DFT results

| Compound | Symmetry | Method | Result |
|---|---|---|---|
| InGaN2 | Pmn21 | PBEsol | unit cell volume 106.3 Å³; number of formula units Z 2 |
| Bi2(TeO3)2IBr | P2_1/c | HSE06 | unit cell volume (48 atoms) 1048 Å³ |
| OsO3 | P6/mmm | PBEsol+SOC | unit cell volume 41.69 Å³; number of formula units Z 1 |
| BeMg3Se2Te2 | Pmm2 | r²SCAN+D3(BJ) | unit cell volume 213.5 Å³; number of atoms in the cell 8; volume per atom 26.69 Å³ |
| Sr2Au2BiAs | Pmma | r²SCAN+rVV10 | unit cell volume 322.6 Å³; number of formula units Z 2; volume per atom 26.88 Å³ |
| Ti2TaMn3 | P4/mmm | PET-OMat-S (machine-learned potential) | unit cell volume (Z = 1) 81.95 Å³ |
| Na2S2O7 | P-1 | r²SCAN | unit cell volume 279.0 Å³; number of formula units Z 2; volume per atom 12.68 Å³ |
| RaBa2Se3 | P-3m1 | r²SCAN | unit cell volume 227.0 Å³; number of atoms in the cell 6; volume per atom 37.83 Å³ |